Calculated properties

Compound; Symmetry; Theory; Remark; Result
monoclinic CaN; C2/m; r2SCAN+rVV10; -; unit-cell volume (16 atoms) 277.0 Å³
cubic ordered AlSb₀.₇₅As₀.₂₅; P4̄3m; DFT-r2SCAN; -; "unit-cell volume (8 atoms) 222.2 Å³; volume per atom 27.78 Å³"
Sr2ZnCd3Ga2Si2; C2; HISS; -; "unit-cell volume 440.5 Å³; number of atoms in the cell 20"
tetragonal Hf₂CN; P4/mmm; AM05; -; "unit-cell volume 46.87 Å³; number of atoms in the cell 4; volume per atom 11.72 Å³"
rhombohedral MgSnSTe; R3m; SevenNet-l3i5 (machine-learned potential); -; "unit-cell volume (hexagonal axes) 316.2 Å³; number of atoms in the cell 12"
trigonal RuAgF₆; P3̄1c; SevenNet-0 (machine-learned potential); -; unit-cell volume (16 atoms) 251.2 Å³
B27 TiSi; -; SCAN; -; unit-cell volume (Z = 4) 117.4 Å³
monoclinic SrMg₅Br₁₂; C2/m; r2SCAN+rVV10; -; "unit-cell volume 1012 Å³; number of formula units Z 2"
orthorhombic CoC₄N₂H₄Cl₂; Cmmm; r2SCAN+rVV10; -; unit-cell volume (Z = 2) 293.3 Å³
CdI2-type NiO₂; -; LDA+U; doubtful: it relaxed to a cell whose proportions differ from the given one's by over 8%; unit-cell volume (3 atoms) 27.16 Å³
rhombohedral K₆NbAsSe₈; R3; DFT-PBE; -; unit-cell volume (hexagonal axes, Z = 3) 1607 Å³
hcp Co; P6₃/mmc; PET-OMat-S (machine-learned potential); -; "unit-cell volume 21.58 Å³; number of atoms in the cell 2"
orthorhombic YTaO₄; Pmma; DFT-PBEsol; -; "unit-cell volume 262.7 Å³; number of atoms in the cell 12; volume per atom 21.89 Å³"
tetragonal Ca₃Hf₂S₇; I4/mmm; DFT-HSE06; -; "unit-cell volume 573.1 Å³; number of formula units Z 2; volume per atom 23.88 Å³"
cubic ZrIrSb; F4̄3m; DFT-r2SCAN; -; unit-cell volume (12 atoms) 253.8 Å³
triclinic C₈H₁₁ClN₄S; P1̄; r2SCAN+rVV10; -; "unit-cell volume 496.5 Å³; number of formula units Z 2"
Na2MgC2O6; R-3m; DFT-r2SCAN; -; "unit-cell volume (hexagonal axes) 346.3 Å³; number of atoms in the cell 33"
tetragonal Sc₃RuAg₂; P4/mmm; DFT-HSE06; -; "unit-cell volume 113.3 Å³; number of atoms in the cell 6"
Ga2TeSe; P3m1; rev-vdW-DF2; -; "unit-cell volume 221.8 Å³; number of atoms in the cell 8; volume per atom 27.73 Å³"
monoclinic CsNO₂; C2; DFT-r2SCAN; -; "unit-cell volume 198.8 Å³; number of formula units Z 2; volume per atom 24.85 Å³"
cubic NiCu₂; Fm3̄m; DFT-PBE; -; "unit-cell volume 165.7 Å³; number of formula units Z 4; volume per atom 13.81 Å³"
trigonal TiSn₂SiO₈; P3m1; rigid-ion Morse (force field); -; "unit-cell volume 290.7 Å³; number of formula units Z 1"
rhombohedral GeGa₂Te₄; R3̄m; rev-vdW-DF2; -; unit-cell volume (hexagonal axes, Z = 3) 571.2 Å³
ScV2O4; I41/amd; DFT-r2SCAN; -; "unit-cell volume 315.0 Å³; number of atoms in the cell 28"
rhombohedral BaOsF₆; R3̄m; r2SCANh; -; unit-cell volume (hexagonal axes, Z = 3) 353.0 Å³
monoclinic Ba₂La₂Th₂O₉; C2/m; DFT-r2SCAN; -; unit-cell volume (Z = 2) 524.7 Å³
TlBe2NpCl8; R-3; r2SCAN+rVV10; -; "unit-cell volume (hexagonal axes) 878.4 Å³; number of formula units Z 3; volume per atom 24.40 Å³"
cubic Na₂Ca₂(O₂)₃; I2₁3; DFT-r2SCAN; -; unit-cell volume (40 atoms) 474.0 Å³
monoclinic KVTe₂; P2₁/m; DFT-PBE; -; "unit-cell volume 236.8 Å³; number of formula units Z 2; volume per atom 29.60 Å³"
K2LaScTe4; C2/m; MACE-MPA-0+D3(BJ) (machine-learned potential); -; "unit-cell volume 550.9 Å³; number of formula units Z 2; volume per atom 34.43 Å³"
CaTl2Br4; C2/m; DFT (LDA); doubtful: it relaxed to a cell whose proportions differ from the given one's by over 8%; unit-cell volume (14 atoms) 433.0 Å³
rock-salt HfN; Fm3̄m; DFT (LDA); -; "unit-cell volume 89.03 Å³; number of atoms in the cell 8"